crystal & symmetry & case & theory & remark & result & measured \\
\hline
LiUO2(BO3) & P2_1/c & - & r²SCAN & - & rms displacement at 298 K (Li, a) 0.118 Å; rms displacement at 298 K (Li, b) 0.122 Å; rms displacement at 298 K (Li, c) 0.125 Å; rms displacement at 298 K (U, a) 0.085 Å; rms displacement at 298 K (U, b) 0.072 Å; rms displacement at 298 K (U, c) 0.064 Å & - \\
BaIn2O4 & P21/m & electrons & r²SCAN with spin–orbit coupling & - & highest power factor over relaxation time (300 K) 2.4 ×10¹⁰ W/(m K² s); highest power factor over relaxation time (600 K) 6.7 ×10¹⁰ W/(m K² s); highest power factor over relaxation time (900 K) 12 ×10¹⁰ W/(m K² s) & - \\
Sr-Ag-Zn-Ga compound Sr2AgZn4Ga3 & P-4m2 & - & r²SCAN & - & field gradient Vzz (Sr) 1.66 ×10²¹ V/m²; field gradient's asymmetry (Sr) 0.47; quadrupole coupling size (Sr) 12.2 MHz; highest NQR line (Sr) 2.00 MHz; field gradient Vzz (Ag) 7.90 ×10²¹ V/m²; field gradient's asymmetry (Ag) 0.00 & - \\
CsPF6 & R-3m & - & r²SCAN & - & hole mass (in the ab plane) 14 m_e; hole mass (along c) 8.8 m_e & - \\
BaSb2O6 & P-31m & - & r²SCAN+rVV10 & - & net moment 0.0 μB per atom & - \\
hafnium tantalum vanadium germanide Hf2TaVGe2 & Immm & - & r²SCAN & - & colour CIELAB (L*) 78; colour CIELAB (a*) 0.00; colour CIELAB (b*) 5; colour CIELAB (C*) 5 & - \\
a-SiNO (atomic ratio Si:N:O = 40:40:20) & - & germanium incorporated on the silicon site, mean over sites & HSE06 & this method failed its lab check in oxides; a learned potential made the glass & effective correlation energy U (charge -1) -1.02 eV & - \\
sodium mercury selenide NaHgSe & C2/m & neutral sodium antisite on the mercury site, 24-atom cell & r²SCAN+D3(BJ) & - & net spin moment of the cell 1 μB; largest spin moment on one atom 0.300 μB & - \\
Sc-Pt-Zn compound Sc2Pt3Zn2 & C2/m & - & r²SCAN & - & volume 17 Å³ per atom & - \\
La2TiVO6 & P21/c & - & r²SCAN+U & - & elastic constant (C46) 3.0 GPa & - \\
Al3P2As & P3m1 & at 1 GPa & PET-MAD-S 1.6 (machine-learned potential) & - & volume 21 Å³ per atom & - \\
Fe-Co compound Fe3Co4 & I4/mmm & (112)-oriented surface & r²SCAN & - & surface energy 2.9 J/m² & - \\
NiTi4(PO4)6 & R-3 & - & r²SCAN+U & - & mean Bader charge (Ni) 1.45 e; mean Bader charge (Ti) 2.51 e; mean Bader charge (P) 3.91 e; mean Bader charge (O) -1.46 e & - \\
Y-Pd-Zn-Ga compound YPdZnGa2 & I-4m2 & - & r²SCAN & - & shear modulus 34.3 GPa; Young's modulus 92.6 GPa; Poisson ratio 0.35; density 7.35 g/cm³; hydrostatic bulk modulus 102 GPa; universal anisotropy index 0.26 & - \\
HfZrO4 & Cmmm & interstitial Zr & HSE06 & further charges may be stable & transition level above valence band (+4/+3) 3.64 eV; transition level below conduction band (+4/+3) 1.67 eV; transition level above valence band (+3/+2) 3.67 eV; transition level below conduction band (+3/+2) 1.63 eV; transition level above valence band (+2/0) 4.48 eV; transition level below conduction band (+2/0) 0.82 eV & - \\
strontium gallium aluminum selenide SrGaAlSe4 & P4/nbm & - & r²SCAN+rVV10 & - & mean electron mass 0.33 electron masses & - \\
Y3In3HfSe8 & R-3m & - & r²SCAN+rVV10 & - & vibrational free energy (50 K) 20 meV/atom; vibrational free energy (100 K) 14 meV/atom; vibrational free energy (200 K) -14 meV/atom; vibrational free energy (298 K) -53 meV/atom; vibrational free energy (600 K) -216 meV/atom; vibrational free energy (1000 K) -493 meV/atom & - \\
NbTe3 & Cmcm & - & r²SCAN+rVV10 & - & elastic constant (C11) 117 GPa; elastic constant (C12) 9.3 GPa; elastic constant (C13) 28.6 GPa; elastic constant (C22) 52.5 GPa; elastic constant (C23) 21.5 GPa; elastic constant (C33) 146 GPa & - \\
NpCmPo6 & Amm2 & - & r²SCAN+rVV10 & - & site moments (Np) 3.87 μB & - \\
RhPtGaAl & P4mm & - & r²SCAN & elastically unstable & density 11.7 g/cm³ & - \\
ordered Mg0.5Zn0.5O & P3m1 & - & r²SCAN & - & electron density of states mass 0.29 m_e; effective density of conduction states at 300 K 3.9e+18 per cm³; hole mass 1.9 m_e; hole density of states mass 4.7 m_e; effective density of valence states at 300 K 2.5e+20 per cm³; distance to the next valence band 0.00 eV & - \\
K2NaFeF6 & Fm-3m & - & DSH & - & computed widest gap near the Fermi level 11.31 eV; computed gap between filled and empty levels 11.31 eV; largest spin moment on one atom 4.544 μB & - \\
Zn2GeSiP4 & I-4 & aluminum incorporated on the silicon sublattice, in the growth that favours it most & r²SCAN with HSE06 band edges & - & formation energy with Fermi level at valence band top (charge 0) 0.99 eV; formation energy with Fermi level at valence band top (charge -1) 1.03 eV & - \\
La4SbNSe2 & Cmcm & - & r²SCAN+rVV10 & - & interband ε2 (0.5 eV) 37; interband ε2 (0.75 eV) 9.7; interband ε2 (1 eV) 8.5; interband ε2 (1.25 eV) 6.0; interband ε2 (1.5 eV) 4.0; interband ε2 (2 eV) 5.3 & - \\
PNF2 & Cmc21 & - & r²SCAN+rVV10 & - & density 2.62 g/cm³; energy above competing phases -83 meV/atom; cohesive energy 4.47 eV/atom & PNF2 (monoclinic, high-temperature form, P21/c): density = 2.18 g/cm³ (X-ray) \\
barium magnesium titanium nitride BaMg3TiN4 & Cm & at 300 K & r²SCAN & - & lattice thermal conductivity (a) 6.8 W/(m K); lattice thermal conductivity (b) 12 W/(m K); lattice thermal conductivity (c) 6.8 W/(m K) & - \\
PbGeSe2 & P4/nmm & - & r²SCAN & - & energy of formation -0.4 eV per atom & - \\
zirconium ruthenium zinc boride Zr2Ru5ZnB2 & P4/mbm & 99Ru Mössbauer spectrum & r²SCAN & - & mean isomer shift against Ru metal -0.23 mm/s & - \\
CrIr3 & Pm-3m & at 600 K & r²SCAN & metallic, and in good metals electrons carry most of the heat; by PBEsol, their part is 87 W/(m K) at 300 K; the lattice part leaves out scattering by electrons, so may be too high & lattice thermal conductivity 5.9 W/(m K); isotopically pure lattice thermal conductivity 6.0 W/(m K); lattice thermal conductivity in 100 nm grains 4.8 W/(m K); lattice thermal diffusivity 2.0 mm²/s; isochoric heat capacity 2.96 MJ/(m³ K); heat capacity weighted anharmonic linewidth percent of frequency 1.6 & - \\
Ba6Rh2P & C2/m & - & r²SCAN+rVV10 & - & magnetisation 0.014 T & - \\
hexagonal La2O3 & P-3m1 & Hf on La's site next to a vacancy of O & HSE06 & a level of Hf_La(0) may be missing & binding energy (positive if they attract) (between neutral defects) 0.03 eV & - \\
Y-Sc-Ga compound YScGa3 & Cmcm & - & r²SCAN & - & mean Bader basin volume (Y) 16.7 Å³; mean Bader basin volume (Sc) 13.0 Å³; mean Bader basin volume (Ga) 24.3 Å³ & - \\